{"compound": "Zr-Pd-Cu-Al compound Zr₂PdCu₃Al₂", "space_group": "P3m1", "method": "DFT-r2SCAN", "absorption of a small sphere in water (400 to 700 nm) [μm²/μm³]": 12, "absorption of a small sphere in water (700 to 1350 nm) [μm²/μm³]": 6.0}
{"compound": "titanium silicide Ti₈Si", "space_group": "Pca2₁", "method": "DFT-r2SCAN", "magnetic moment [μB/atom]": 0.00}